tetragonal MgPd8 (space group I4/mmm) was studied in r²SCAN (remark: metallic, and in good metals electrons carry most of the heat), where its B/G equals 3.19, its longitudinal sound velocity equals 4.70 km/s, its sound velocity v_T (shear mode) equals 2.21 km/s, its average sound velocity equals 2.49 km/s, its θ_Debye equals 300 K and its glass limit of κ_lat equals 0.83 W m⁻¹ K⁻¹.

The Ru 3d5/2 core level of tetragonal Sc2RuIn (space group P4/mmm) was studied in HSE, where its electron binding energy with the Fermi level taken as zero equals 277.76 eV.

Within r²SCAN, tetragonal Mg2AuSn (space group P4/mmm) is found to have a real relative permittivity (n² − k²) at 633 nm of -20 and an imaginary dielectric function ε_2(633 nm) of 9.2.

Ba2CaCoFe2F14 (space group C2/c) was studied in r2SCAN+U, where its per-atom electron population of the occupied Ba(5p) states equals 6.0, its DOS-weighted average of E − E_VBM over occupied Ba 5p states equals -10.72 eV, its per-atom electron population of the occupied Co(3d) states equals 7.1, its DOS-weighted average of E − E_VBM over occupied Co 3d states equals -2.07 eV, its per-atom electron population of the occupied Fe(3d) states equals 5.5 and its DOS-weighted average of E − E_VBM over occupied Fe 3d states equals -6.62 eV.